1. Rh8Zn5B4 (Cmmm): r²SCAN+SOC (remark: The undoped crystal's own electrons and holes change the coefficient by 10 μV/K or more up to 10²¹ per cm³ at 300 K, up to 10²¹ at 600 K and up to 10²¹ at 900 K, and the second set's often at heavier doping and lower temperature too. Those values hang on the overlap, and on giving electrons and holes the same relaxation time. r2SCAN can close a real gap) undoped conductivity over relaxation time (300 K) 300 ×10¹⁸ per Ω m s, undoped conductivity over relaxation time (600 K) 300 ×10¹⁸ per Ω m s, undoped conductivity over relaxation time (900 K) 300 ×10¹⁸ per Ω m s
2. TlRhNpS3 (P21/m): r²SCAN+rVV10 formation energy -1.07 eV/atom
3. Rh2FeSi (P4/mmm): DFT (r2SCAN) interband ε2 (3 eV) 18, interband ε2 (5 eV) 6.2
4. Co2SbTe3 (Pm): DFT (r2SCAN) nearest neighbours (Co–Te) 2.53 Å, nearest neighbours (Co–Sb) 2.58 Å
5. YPSe2S2 (P-1): r²SCAN+rVV10 mean Bader basin volume (Y) 15.1 Å³, mean Bader basin volume (P) 12.1 Å³, mean Bader basin volume (Se) 32.7 Å³, mean Bader basin volume (S) 31.0 Å³
6. non-crystalline As45Se38S17 (at.%): r²SCAN+rVV10 (remark: a learned potential made the glass; this method failed its lab check; its conductivities tend to be low) Allen-Feldman thermal conductivity (600 K) 0.156 W/(m K)
7. Sc2CoZn (Fm-3m): DFT (r2SCAN) states at the Fermi level 0.53 per eV per atom
8. K4(H6TeO6)(P4O12)·2H2O (C2/c): DFT (r2SCAN) computed least direct gap with spin-orbit coupling 4.79 eV
9. YInO2S (P4mm): SevenNet-l3i5+D3(BJ) (machine-learned potential) (remark: without LO-TO splitting) highest zone-center phonon frequency 504 cm-1
10. V5Mn6Al (Immm): DFT (r2SCAN) plasma frequency 3.26 eV, rms Fermi velocity 3.38 ×10⁵ m/s, resistivity times mean free path 17.7 ×10⁻¹⁶ Ω m², lowest plasma frequency 2.79 eV, highest plasma frequency 3.48 eV, resistivity times mean free path along best axis 16.2 ×10⁻¹⁶ Ω m²
11. Pd2Cu5Au5 (C2/m): DFT (r2SCAN) absorption of a small sphere in water (400 to 700 nm) 24 μm²/μm³, absorption of a small sphere in water (700 to 1350 nm) 4.1 μm²/μm³
12. MgSe (P42/mnm): r²SCAN+rVV10 computed band gap 3.25 eV; vs experimental value: MgSe (zinc blende, F-43m): band gap 4.05 eV (300 K)